First-principles data

| Formula | Symmetry | Method | Remark | Result |
|---|---|---|---|---|
| ZrAl<sub>2</sub> intermetallic | P6/mmm, No. 191 | r²SCAN | - | unit cell volume 53.80 Å³; number of formula units Z 1; volume per atom 17.93 Å³ |
| Ba<sub>2</sub>NiRhN<sub>2</sub> (barium nickel rhodium nitride) | Pmmm, No. 47 | r²SCAN | - | unit-cell volume 117.1 Å³; number of atoms in the cell 6 |
| GaBAs<sub>2</sub> | P3m1, No. 156 | PET-OMat-S (machine-learned potential) | - | cell volume V 148.8 Å³; number of formula units Z 2 |
| CaMgPCl | R-3m | r2SCAN+D3(BJ) | - | cell volume V (hexagonal axes, 24 atoms) 560.7 Å³ |
| K<sub>3</sub>Ta<sub>2</sub>AsSe<sub>11</sub> | Cc, No. 9 | rVV10 | - | unit cell volume (Z = 4) 1929 Å³ |
| Hf<sub>2</sub>Pd<sub>2</sub>GaBi intermetallic | P-4m2, No. 115 | r²SCAN | - | unit cell volume (Z = 1) 124.3 Å³; volume per atom 20.71 Å³ |
| Sr<sub>2</sub>B<sub>2</sub>O<sub>5</sub> | P2<sub>1</sub>/c, No. 14 | r²SCAN | - | volume of the conventional unit cell (Z = 4) 491.8 Å³ |
| La<sub>5</sub>B<sub>4</sub>N<sub>9</sub> | Pbcm, No. 57 | r²SCAN | - | unit cell volume 954.0 Å³; number of atoms in the cell 72 |
| NaIn2I2Cl | C2/c | r²SCAN | - | unit cell volume (Z = 4) 817.9 Å³; volume per atom 34.08 Å³ |
| Ca<sub>5</sub>In<sub>2</sub>Sb<sub>6</sub> (calcium indium antimonide) | Pbam, No. 55 | r2SCAN+rVV10 | - | volume of the unit cell (26 atoms) 786.0 Å³ |
| ordered Hf<sub>0.5</sub>Ti<sub>0.5</sub>RuO<sub>4</sub> | Cmmm, No. 65 | r²SCAN | - | unit cell volume (24 atoms) 265.0 Å³; volume per atom 11.04 Å³ |
| Ni<sub>3</sub>Ta<sub>7</sub>O<sub>20</sub> (nickel tantalum oxide) | Cmm2, No. 35 | r²SCAN | - | cell volume 684.0 Å³; number of formula units Z 2 |
| Sc<sub>2</sub>GeTe | R-3m, No. 166 | r²SCAN | - | volume of the unit cell (hexagonal axes, Z = 3) 280.7 Å³ |
| dhcp Pd | P6<sub>3</sub>/mmc, No. 194 | r²SCAN | - | cell volume 60.05 Å³; number of atoms in the cell 4; volume per atom 15.01 Å³ |
| SnSi<sub>3</sub>Ge<sub>4</sub> | P-43m, No. 215 | PBEsol | - | volume of the unit cell 184.0 Å³; number of formula units Z 1 |
| Xe | P6<sub>3</sub>/mmc, No. 194 | HSE06+D3 | - | cell volume V 143.6 Å³; number of atoms in the cell 2 |
| XeF<sub>2</sub> | I4/mmm, No. 139 | vdW-DF3-opt1 | - | unit cell volume 121.4 Å³; number of atoms in the cell 6 |
| LaMnSi<sub>2</sub> (lanthanum manganese silicide) | Cmcm, No. 63 | revTPSS | - | cell volume V 289.6 Å³; number of atoms in the cell 16; volume per atom 18.10 Å³ |
| Pd<sub>3</sub>Pt<sub>3</sub>NiSn intermetallic | Amm2, No. 38 | SOGGA | - | unit cell volume 234.2 Å³; number of atoms in the cell 16 |
| ordered In<sub>0.5</sub>Ga<sub>0.5</sub>Te<sub>0.75</sub>S<sub>0.25</sub> | Cmmm, No. 65 | PET-OMAD-S (machine-learned potential) | - | unit cell volume (32 atoms) 870.0 Å³; volume per atom 27.19 Å³ |
| SrHgAsI | R-3m, No. 166 | r2SCAN+D3(BJ) | - | unit cell volume (hexagonal axes, 24 atoms) 781.5 Å³; volume per atom 32.56 Å³ |
| MgAl<sub>2</sub>F<sub>8</sub> (magnesium aluminum fluoride) | C2/m, No. 12 | PBEsol+D3(BJ) | - | volume of the conventional unit cell (Z = 2) 288.4 Å³ |
| SiO<sub>2</sub> | Pna2<sub>1</sub>, No. 33 | PW91 | - | cell volume V 167.9 Å³; number of formula units Z 4 |
| AgTlTe<sub>2</sub> (silver thallium telluride) | C2/m, No. 12 | PBEsol | - | cell volume (8 atoms) 217.1 Å³; volume per atom 27.14 Å³ |
| ordered MgHf<sub>0.5</sub>Zr<sub>0.5</sub>TiO<sub>5</sub> | Cm, No. 8 | r²SCAN | - | cell volume V (32 atoms) 395.1 Å³; volume per atom 12.35 Å³ |
| MnFeGa<sub>2</sub> intermetallic | P4/mmm, No. 123 | r²SCAN | - | cell volume (4 atoms) 53.84 Å³ |
| BaMg2AuZn | I4mm | SevenNet-0 (machine-learned potential) | doubtful: it relaxed to a cell whose proportions differ from the given one's by over 8% | cell volume 265.1 Å³; number of formula units Z 2; volume per atom 26.51 Å³ |
| MoTe (molybdenum telluride) | P-1, No. 2 | r2SCAN+rVV10 | - | cell volume V 370.6 Å³; number of formula units Z 8; volume per atom 23.16 Å³ |
| tetragonal TlSe | - | PBE | - | volume of the unit cell 487.2 Å³; number of formula units Z 8 |
| TiCoSi (titanium cobalt silicide) | P-62m, No. 189 | MACE-MPA-0 (machine-learned potential) | - | conventional cell volume 116.4 Å³; number of atoms in the cell 9 |
| galena (PbS) | Fm-3m | r2SCAN+rVV10 | - | unit cell volume (8 atoms) 209.8 Å³ |
| LaYAgAl intermetallic | F-43m, No. 216 | PET-OMAD-S (machine-learned potential) | - | unit cell volume (Z = 4) 398.9 Å³; volume per atom 24.93 Å³ |